Calculated properties

Compound  Space group  Functional  Result
LiInTe2  I4/mcm  PET-MAD-S 1.6 (machine-learned potential)  cell volume 473.9 Å³; number of formula units Z 4
KAu2Bi  Pmmn  DFT (r2SCAN)  cell volume (8 atoms) 238.2 Å³
chalcopyrite silver aluminum telluride  -  DFT (r2SCAN)  cell volume 490.9 Å³; number of formula units Z 4
Li2Pt  Fm-3m  DFT (PBE)  cell volume 210.1 Å³; number of formula units Z 4
face-centered cubic platinum  -  GFN1-xTB (tight binding)  cell volume (4 atoms) 69.09 Å³; volume per atom 17.27 Å³
orthorhombic NaNbSiO5  Pna21  DFT (r2SCAN)  cell volume 901.8 Å³; number of atoms in the cell 64; volume per atom 14.09 Å³
PON  C2/m  r2SCAN+rVV10  cell volume (Z = 12) 527.0 Å³
orthorhombic Mn2HfTeO8  Cmmm  DFT (PBEsol)  cell volume 265.4 Å³; number of formula units Z 2
rhombohedral Zr3B4N  R-3m  DFT (r2SCAN)  cell volume (hexagonal axes) 258.0 Å³; number of atoms in the cell 24
trigonal BaZnSnSe4  P31  DFT (r2SCAN)  cell volume (Z = 3) 647.6 Å³; volume per atom 30.84 Å³
tetragonal ordered Sn0.25Si0.25Ge0.5  P-4m2  DFT (LDA)  cell volume (4 atoms) 96.23 Å³
rhombohedral CdHg2Zn2S5  R3m  MACE-MPA-0+D3(BJ) (machine-learned potential)  cell volume (hexagonal axes) 693.9 Å³; number of formula units Z 3; volume per atom 23.13 Å³
tetragonal BeCdSi2P4  I-4  DFT (PBE)  cell volume 306.6 Å³; number of atoms in the cell 16
Pt4Cu5  I4/mmm  MACE-MPA-0 (machine-learned potential)  cell volume 247.9 Å³; number of atoms in the cell 18
Hf2Al  Cmcm  MS-PBEl  cell volume (12 atoms) 237.5 Å³
trigonal ordered Hf0.5Zr1.5CrN3  P-3m1  DFT (PBE)  cell volume (12 atoms) 136.6 Å³
orthorhombic strontium hexafluorozirconate  Cmme  r2SCAN+D3(BJ)  cell volume 436.9 Å³; number of atoms in the cell 32
Pt2Si  P-62m  DFT (r2SCAN)  cell volume 131.1 Å³; number of atoms in the cell 9; volume per atom 14.57 Å³
rhombohedral Rb3YI6  R-3  LAK  cell volume (hexagonal axes) 1533 Å³; number of formula units Z 3
rhombohedral CSi9  R3m  GFN1-xTB (tight binding)  cell volume (hexagonal axes) 593.8 Å³; number of formula units Z 3; volume per atom 19.79 Å³
monoclinic Cs2HfCl2I4  C2/m  DFT (PBEsol)  cell volume 697.7 Å³; number of formula units Z 2
monoclinic AgHfF6  C2/m  DFT (r2SCAN)  cell volume (Z = 2) 285.8 Å³
monoclinic LaYNCl3  P21/m  hybrid DFT (HSE06)  cell volume (Z = 2) 294.2 Å³; volume per atom 24.52 Å³
monoclinic Ta2WMo6  C2/m  DFT (r2SCAN)  cell volume (Z = 2) 290.2 Å³; volume per atom 16.12 Å³